DFT results

Task: estimate the r2SCAN+rVV10 result for YTe₂Se (Cmcm).
Answer: imaginary part of the interband dielectric function at 3 eV 4.0 and imaginary part of the interband dielectric function at 5 eV 9.5

Q: What does DFT-r2SCAN give for CaZrNi2 (P4/mmm)?
A: The imaginary part of the interband dielectric function at 0.5 eV is 38, the imaginary part of the interband dielectric function at 0.75 eV is 49, the imaginary part of the interband dielectric function at 1 eV is 41, the imaginary part of the interband dielectric function at 1.25 eV is 23, the imaginary part of the interband dielectric function at 1.5 eV is 16 and the imaginary part of the interband dielectric function at 2 eV is 15.

Q: What does DFT-r2SCAN give for BaAu₂Ge₂ (P4/nmm)?
A: The imaginary part of the interband dielectric function at 3 eV is 11 and the imaginary part of the interband dielectric function at 5 eV is 6.7.

Task: estimate the DFT-r2SCAN result for SrZnGaAl2 (Imm2).
Answer: imaginary part of the interband dielectric function at 3 eV 22 and imaginary part of the interband dielectric function at 5 eV 4.7

Q: What does DFT-r2SCAN give for V₂Fe₂Au (P4/mbm)?
A: The imaginary part of the interband dielectric function at 3 eV is 19 and the imaginary part of the interband dielectric function at 5 eV is 9.8.

Task: estimate the r2SCAN+rVV10 result for In4Sb3Se (I-42m).
Answer: imaginary part of the interband dielectric function at 3 eV 12 and imaginary part of the interband dielectric function at 5 eV 9.6

Q: What does DFT-r2SCAN give for ScNbB₃ (Cmcm)?
A: The imaginary part of the interband dielectric function at 0.5 eV is 35, the imaginary part of the interband dielectric function at 0.75 eV is 22, the imaginary part of the interband dielectric function at 1 eV is 14, the imaginary part of the interband dielectric function at 1.25 eV is 14, the imaginary part of the interband dielectric function at 1.5 eV is 14 and the imaginary part of the interband dielectric function at 2 eV is 16.

Q: What does DFT-r2SCAN give for MgAgGa₄ (F4̄3m)?
A: The imaginary part of the interband dielectric function at 0.5 eV is 132, the imaginary part of the interband dielectric function at 0.75 eV is 55, the imaginary part of the interband dielectric function at 1 eV is 32, the imaginary part of the interband dielectric function at 1.25 eV is 23, the imaginary part of the interband dielectric function at 1.5 eV is 19 and the imaginary part of the interband dielectric function at 2 eV is 13.

Q: What does DFT-r2SCAN give for La2AlGe3 (Pmm2)?
A: The imaginary part of the interband dielectric function at 3 eV is 11 and the imaginary part of the interband dielectric function at 5 eV is 8.1.

Task: estimate the r2SCAN+rVV10 result for La₇C₂Bi₃ (Cmmm).
Answer: imaginary part of the interband dielectric function at 3 eV 15 and imaginary part of the interband dielectric function at 5 eV 8.9

Q: What does DFT-r2SCAN give for V₄InC₂S (P6̄m2)?
A: The imaginary part of the interband dielectric function at 3 eV is 14 and the imaginary part of the interband dielectric function at 5 eV is 13.

Task: estimate the DFT-r2SCAN result for MgPd6Pt (Fm-3m).
Answer: imaginary part of the interband dielectric function at 3 eV 9.2 and imaginary part of the interband dielectric function at 5 eV 5.1

Q: What does DFT-r2SCAN give for MoCo₃Al₂ (P4/mmm)?
A: The imaginary part of the interband dielectric function at 0.5 eV is 37, the imaginary part of the interband dielectric function at 0.75 eV is 38, the imaginary part of the interband dielectric function at 1 eV is 35, the imaginary part of the interband dielectric function at 1.25 eV is 26, the imaginary part of the interband dielectric function at 1.5 eV is 28 and the imaginary part of the interband dielectric function at 2 eV is 20.

Q: What does DFT-r2SCAN give for Hf₂ZrRh₄Si₄ (Immm)?
A: The imaginary part of the interband dielectric function at 3 eV is 14 and the imaginary part of the interband dielectric function at 5 eV is 8.7.

Q: What does DFT-r2SCAN give for Pt₄AlSi₃ (Pm)?
A: The imaginary part of the interband dielectric function at 0.5 eV is 21, the imaginary part of the interband dielectric function at 0.75 eV is 8.3, the imaginary part of the interband dielectric function at 1 eV is 5.6, the imaginary part of the interband dielectric function at 1.25 eV is 8.0, the imaginary part of the interband dielectric function at 1.5 eV is 10 and the imaginary part of the interband dielectric function at 2 eV is 15.

Q: What does DFT-r2SCAN give for Mg2Zr2Zn (I4/mmm)?
A: The imaginary part of the interband dielectric function at 3 eV is 15 and the imaginary part of the interband dielectric function at 5 eV is 4.7.

Q: What does DFT-r2SCAN give for Pd₆In₂B (Fm3̄m)?
A: The imaginary part of the interband dielectric function at 0.5 eV is 35, the imaginary part of the interband dielectric function at 0.75 eV is 26, the imaginary part of the interband dielectric function at 1 eV is 57, the imaginary part of the interband dielectric function at 1.25 eV is 48, the imaginary part of the interband dielectric function at 1.5 eV is 35 and the imaginary part of the interband dielectric function at 2 eV is 18.

Q: What does DFT-r2SCAN give for La3Mg3In8 (Immm)?
A: The imaginary part of the interband dielectric function at 0.5 eV is 62, the imaginary part of the interband dielectric function at 0.75 eV is 45, the imaginary part of the interband dielectric function at 1 eV is 48, the imaginary part of the interband dielectric function at 1.25 eV is 37, the imaginary part of the interband dielectric function at 1.5 eV is 29 and the imaginary part of the interband dielectric function at 2 eV is 27.

Q: What does DFT-r2SCAN give for SrAg₄Al₉ (I4/mcm)?
A: The imaginary part of the interband dielectric function at 3 eV is 14 and the imaginary part of the interband dielectric function at 5 eV is 3.0.

Task: estimate the DFT-r2SCAN result for Zr₃Ir₇Si₄ (C2/m).
Answer: imaginary part of the interband dielectric function at 3 eV 18 and imaginary part of the interband dielectric function at 5 eV 9.9

Q: What does DFT-r2SCAN give for BaVN3 (Cmcm)?
A: The imaginary part of the interband dielectric function at 3 eV is 6.0 and the imaginary part of the interband dielectric function at 5 eV is 4.5.

Q: What does DFT-r2SCAN give for Cu₂Au₆Ga (P4₂/mnm)?
A: The imaginary part of the interband dielectric function at 0.5 eV is 98, the imaginary part of the interband dielectric function at 0.75 eV is 60, the imaginary part of the interband dielectric function at 1 eV is 36, the imaginary part of the interband dielectric function at 1.25 eV is 17, the imaginary part of the interband dielectric function at 1.5 eV is 10 and the imaginary part of the interband dielectric function at 2 eV is 5.5.

Q: What does DFT-r2SCAN give for Dy₁₂Re₅C₁₅ (P6̄2m)?
A: The imaginary part of the interband dielectric function at 3 eV is 11 and the imaginary part of the interband dielectric function at 5 eV is 7.5.

Task: estimate the DFT-r2SCAN result for Zr3NbAl2C2 (P3m1).
Answer: imaginary part of the interband dielectric function at 0.5 eV 44, imaginary part of the interband dielectric function at 0.75 eV 33, imaginary part of the interband dielectric function at 1 eV 25, imaginary part of the interband dielectric function at 1.25 eV 23, imaginary part of the interband dielectric function at 1.5 eV 21 and imaginary part of the interband dielectric function at 2 eV 15